Task: estimate the HSE06 hybrid DFT result for SnClF (Pnma).
Answer: computed minimum direct band gap 4.32 eV

Q: What does HSE06 hybrid DFT give for CsCd$_{4}$P$_{3}$ (P4/mmm)?
A: The computed minimum direct band gap is 1.20 eV.